| Formula | Symmetry | Method | Cell volume (Z = 1) [Å³] |
|---|---|---|---|
| cubic Cs$_9$SbTe$_3$ | Pm$\bar{3}$m, #221 | r2SCAN+rVV10 | 710.4 |